- tetragonal Pb₄CdSeTe₄ in I4/mmm, No. 139: SCAN conventional cell volume (Z = 2) 651.0 Å³, volume per atom 32.55 Å³
- rhombohedral CaSiO₃ in R-3c, No. 167: PBEsol+D3 conventional cell volume (hexagonal axes, 30 atoms) 400.2 Å³
- cubic CaTaVO₆ in F-43m, No. 216: MACE-MPA-0+D3(BJ) (machine-learned potential) conventional cell volume (Z = 4) 457.4 Å³, volume per atom 12.71 Å³
- monoclinic Bi₂Sb₂S₃Te₂Se in Cm, No. 8: PET-OMAD-S+D3(BJ) (machine-learned potential) conventional cell volume 505.8 Å³, number of formula units Z 2, volume per atom 25.29 Å³
- beta-SrCN₂ in R-3m, No. 166: LDA conventional cell volume (hexagonal axes) 197.2 Å³, number of atoms in the cell 12
- monoclinic Fe₂Au₅As₃ in P2₁/c, No. 14: r2SCAN+rVV10 conventional cell volume (80 atoms) 1304 Å³
- SnGeSi6 in P-42m: PBEsol conventional cell volume 175.2 Å³, number of formula units Z 1
- tetragonal MnNi₆Zn in P4/mmm, No. 123: r²SCAN conventional cell volume 88.48 Å³, number of formula units Z 1, volume per atom 11.06 Å³
- rhombohedral La₂I₂Cl in R-3m, No. 166: r2SCAN+rVV10 conventional cell volume (hexagonal axes) 508.4 Å³, number of atoms in the cell 15, volume per atom 33.89 Å³
- cubic Y₃In in Pm-3m, No. 221: r²SCAN conventional cell volume 116.0 Å³, number of atoms in the cell 4, volume per atom 28.99 Å³
- WGeSi in Pmc21: PBEsol conventional cell volume (12 atoms) 177.6 Å³, volume per atom 14.80 Å³
- hcp Y in P6₃/mmc, No. 194: PBEsol conventional cell volume (2 atoms) 62.33 Å³
- alpha-As2Te3 in C2/m: r2SCAN+rVV10 conventional cell volume (Z = 4) 585.8 Å³, volume per atom 29.29 Å³
- orthorhombic Mn₅Si in Amm2, No. 38: r²SCAN conventional cell volume (Z = 2) 158.4 Å³
- trigonal LuIn₂GaN₄ in P3m1, No. 156: r²SCAN conventional cell volume (8 atoms) 118.4 Å³
- tetragonal Sc₂TiZn in P4/mmm, No. 123: r²SCAN conventional cell volume 78.57 Å³, number of formula units Z 1